## theta-alumina (C2/m, no. 12), Ti$_\text{Al}$ center, Wyckoff 4i, x = 0.34, y = 0, z = 0.18, growth conditions giving the defect its lowest formation energy
r2SCAN with HSE06 band edges results
energy of formation for net charge +1 with the electron chemical potential at the VBM: -2.98 eV
energy of formation for net charge -1 with the electron chemical potential at the VBM: 6.64 eV
energy of formation for net charge -2 with the electron chemical potential at the VBM: 13.96 eV

## OsGa$_3$ (P4$_2$/mnm, no. 136), V$_\text{Os}$ center, under the most favorable growth conditions for the defect
r2SCAN with HSE06 band edges results
energy of formation for net charge 0 with the electron chemical potential at the VBM: 2.16 eV
energy of formation for net charge -2 with the electron chemical potential at the VBM: 3.53 eV
energy of formation for net charge -3 with the electron chemical potential at the VBM: 5.06 eV
energy of formation for net charge -4 with the electron chemical potential at the VBM: 6.71 eV

## Na2PdO2 (Immm), Pd on Na's site, in the growth that favours it most
r2SCAN with HSE06 band edges results
energy of formation for net charge 0 with the electron chemical potential at the VBM: 1.10 eV
energy of formation for net charge -1 with the electron chemical potential at the VBM: 2.87 eV

## 3R-molybdenum disulfide (R3m, no. 160), V$_\text{S}$ center, at (0, 0, 0.42) on Wyckoff site 3a, growth optimized to form this defect
r2SCAN+rVV10 with HSE06 band edges results
energy of formation for net charge 0 with the electron chemical potential at the VBM: 1.64 eV
energy of formation for net charge -1 with the electron chemical potential at the VBM: 2.58 eV
energy of formation for net charge -2 with the electron chemical potential at the VBM: 4.09 eV
energy of formation for net charge -3 with the electron chemical potential at the VBM: 5.86 eV

## α-PbO2-type germanium dioxide (Pbcn, no. 60), Ge$_\text{i}$ center, under the most favorable growth conditions for the defect
r2SCAN with HSE06 band edges results
remark: further charges may be stable
energy of formation for net charge +4 with the electron chemical potential at the VBM: -5.89 eV

## K$_2$GeAs$_2$ (Ibam, no. 72), H$_\text{i}$ center, under the most favorable growth conditions for the defect
r2SCAN+rVV10 with HSE06 band edges results
energy of formation for net charge +1 with the electron chemical potential at the VBM: 0.63 eV

## cubic strontium titanate, Mo$_\text{Sr}$ center, under the most favorable growth conditions for the defect
r2SCAN with HSE06 band edges results
remark: further charges may be stable; The perfect crystal gains by a distortion that a defect or a carrier set off in another calculation, so it is probably unstable at 0 K, and these numbers are for the undistorted form
energy of formation for net charge +2 with the electron chemical potential at the VBM: -3.51 eV

## Ba4Bi2O (I4mm), interstitial Bi, in the growth that favours it most
r2SCAN+rVV10 with HSE06 band edges results
remark: further charges may be stable
energy of formation for net charge +1 with the electron chemical potential at the VBM: 1.21 eV
energy of formation for net charge 0 with the electron chemical potential at the VBM: 1.43 eV